Ga₄Ta₅ (P6₃/mcm) was studied in r2SCAN meta-GGA, where its colour CIELAB (L*) equals 77, its colour CIELAB (a*) equals 2, its colour CIELAB (b*) equals 5 and its colour CIELAB (C*) equals 5.